Simulation summary

Rb3Ag2CeCl9 (space group P-3m1) by r²SCAN+rVV10 => mean Bader basin volume (Rb) 30.8 Å³, mean Bader basin volume (Ag) 17.6 Å³, mean Bader basin volume (Ce) 17.7 Å³, mean Bader basin volume (Cl) 32.7 Å³
La2RuPt (space group P4/mmm) by r²SCAN => mean Bader basin volume (La) 20.6 Å³, mean Bader basin volume (Ru) 25.3 Å³, mean Bader basin volume (Pt) 27.0 Å³
Cd(NH2)I (space group Pmma) by r²SCAN+rVV10 => mean Bader basin volume (Cd) 18.8 Å³, mean Bader basin volume (N) 16.4 Å³, mean Bader basin volume (H) 4.4 Å³, mean Bader basin volume (I) 47.9 Å³
Ir2Zn6Ga (space group C2/m) by r²SCAN => mean Bader basin volume (Ir) 19.6 Å³, mean Bader basin volume (Zn) 12.3 Å³, mean Bader basin volume (Ga) 11.5 Å³
La2IrPdAg (space group P4/nmm) by r²SCAN => mean Bader basin volume (La) 22.2 Å³, mean Bader basin volume (Ir) 31.2 Å³, mean Bader basin volume (Pd) 25.5 Å³, mean Bader basin volume (Ag) 19.9 Å³
C17H16N4O2 (space group P-1) by r²SCAN+rVV10 => mean Bader basin volume (C) 9.7 Å³, mean Bader basin volume (H) 6.2 Å³, mean Bader basin volume (O) 13.3 Å³, mean Bader basin volume (N) 16.1 Å³
Ti5CuSb2 (space group I4/mcm) by r²SCAN => mean Bader basin volume (Ti) 12.7 Å³, mean Bader basin volume (Cu) 18.8 Å³, mean Bader basin volume (Sb) 28.4 Å³
GdCdTiSbO7 (space group Imma) by r²SCAN => mean Bader basin volume (Gd) 14.4 Å³, mean Bader basin volume (Cd) 14.4 Å³, mean Bader basin volume (Ti) 6.8 Å³, mean Bader basin volume (Sb) 8.8 Å³, mean Bader basin volume (O) 12.9 Å³
Ca2CrNi3P4 (space group P-4m2) by r²SCAN => mean Bader basin volume (Ca) 12.2 Å³, mean Bader basin volume (Cr) 11.8 Å³, mean Bader basin volume (Ni) 12.7 Å³, mean Bader basin volume (P) 18.5 Å³
Ce2WC2 (space group P42/mnm) by r²SCAN => mean Bader basin volume (Ce) 20.7 Å³, mean Bader basin volume (W) 16.5 Å³, mean Bader basin volume (C) 13.0 Å³
AgPdInO4 (space group Imma) by r²SCAN => mean Bader basin volume (Ag) 20.1 Å³, mean Bader basin volume (Pd) 11.4 Å³, mean Bader basin volume (In) 12.2 Å³, mean Bader basin volume (O) 12.1 Å³
Sr2Ag3AuAl4 (space group P-4m2) by r²SCAN => mean Bader basin volume (Sr) 19.3 Å³, mean Bader basin volume (Ag) 30.0 Å³, mean Bader basin volume (Au) 31.7 Å³, mean Bader basin volume (Al) 14.5 Å³
Sc2Co3Ge4 (space group Cmce) by r²SCAN => mean Bader basin volume (Sc) 10.8 Å³, mean Bader basin volume (Co) 13.3 Å³, mean Bader basin volume (Ge) 17.2 Å³
Fe2TiV3(PO4)6 (space group P1) by r²SCAN+U => mean Bader basin volume (Fe) 11.1 Å³, mean Bader basin volume (Ti) 6.8 Å³, mean Bader basin volume (V) 7.5 Å³, mean Bader basin volume (P) 2.8 Å³, mean Bader basin volume (O) 15.1 Å³
La8CSe4S3 (space group R-3m) by r²SCAN+rVV10 => mean Bader basin volume (La) 22.8 Å³, mean Bader basin volume (C) 22.2 Å³, mean Bader basin volume (Se) 32.8 Å³, mean Bader basin volume (S) 27.9 Å³
Dy4GaSbS9 (space group Aea2) by r²SCAN => mean Bader basin volume (Dy) 15.7 Å³, mean Bader basin volume (Ga) 12.0 Å³, mean Bader basin volume (Sb) 21.6 Å³, mean Bader basin volume (S) 25.9 Å³
RhGa2Ge (space group Cmcm) by r²SCAN => mean Bader basin volume (Rh) 17.9 Å³, mean Bader basin volume (Ga) 15.0 Å³, mean Bader basin volume (Ge) 16.4 Å³
BaSr2CaRh (space group P4/mmm) by r²SCAN => mean Bader basin volume (Ba) 50.8 Å³, mean Bader basin volume (Sr) 29.2 Å³, mean Bader basin volume (Ca) 26.4 Å³, mean Bader basin volume (Rh) 69.1 Å³
LaNb2Fe9 (space group R-3m) by r²SCAN => mean Bader basin volume (La) 19.1 Å³, mean Bader basin volume (Nb) 15.8 Å³, mean Bader basin volume (Fe) 13.6 Å³
BaAgIn2Sn (space group I4mm) by r²SCAN => mean Bader basin volume (Ba) 28.9 Å³, mean Bader basin volume (Ag) 25.7 Å³, mean Bader basin volume (In) 27.0 Å³, mean Bader basin volume (Sn) 33.8 Å³
AgMn4O8 (space group C2/m) by r²SCAN+U => mean Bader basin volume (Ag) 21.2 Å³, mean Bader basin volume (Mn) 7.2 Å³, mean Bader basin volume (O) 13.6 Å³
CaMg5Cl12 (space group C2/m) by r²SCAN+rVV10 => mean Bader basin volume (Ca) 12.5 Å³, mean Bader basin volume (Mg) 5.5 Å³, mean Bader basin volume (Cl) 31.0 Å³
BaAg(SO4)2 (space group P-1) by r²SCAN => mean Bader basin volume (Ag) 15.6 Å³, mean Bader basin volume (Ba) 23.5 Å³, mean Bader basin volume (S) 3.5 Å³, mean Bader basin volume (O) 14.7 Å³
CuScSnSe2S (space group Cmcm) by r²SCAN => mean Bader basin volume (Cu) 12.9 Å³, mean Bader basin volume (Sc) 10.6 Å³, mean Bader basin volume (Sn) 22.0 Å³, mean Bader basin volume (Se) 28.3 Å³, mean Bader basin volume (S) 23.2 Å³
Mg4Pd15Te (space group P4/mmm) by r²SCAN => mean Bader basin volume (Mg) 5.4 Å³, mean Bader basin volume (Pd) 18.0 Å³, mean Bader basin volume (Te) 18.4 Å³
Ce6CO5 (space group C2/m) by r²SCAN => mean Bader basin volume (Ce) 19.4 Å³, mean Bader basin volume (C) 16.3 Å³, mean Bader basin volume (O) 12.4 Å³
ZrTiSi4 (space group Amm2) by r²SCAN => mean Bader basin volume (Zr) 13.6 Å³, mean Bader basin volume (Ti) 10.0 Å³, mean Bader basin volume (Si) 17.3 Å³
LaAg2ZnF8 (space group P-1) by r²SCAN => mean Bader basin volume (Ag) 17.1 Å³, mean Bader basin volume (La) 18.3 Å³, mean Bader basin volume (Zn) 9.2 Å³, mean Bader basin volume (F) 13.5 Å³
LaAgSn2 (space group Cmcm) by r²SCAN => mean Bader basin volume (La) 25.8 Å³, mean Bader basin volume (Ag) 22.9 Å³, mean Bader basin volume (Sn) 29.1 Å³
CaZn2Sn2 (space group C2/m) by r²SCAN => mean Bader basin volume (Ca) 16.1 Å³, mean Bader basin volume (Zn) 18.9 Å³, mean Bader basin volume (Sn) 31.8 Å³
ordered IrSn0.25Si0.75 (space group Pm) by r²SCAN => mean Bader basin volume (Ir) 20.0 Å³, mean Bader basin volume (Sn) 15.4 Å³, mean Bader basin volume (Si) 9.6 Å³
NiCoSb2S2 (space group P21) by r²SCAN => mean Bader basin volume (Ni) 12.0 Å³, mean Bader basin volume (Co) 11.6 Å³, mean Bader basin volume (Sb) 20.6 Å³, mean Bader basin volume (S) 19.0 Å³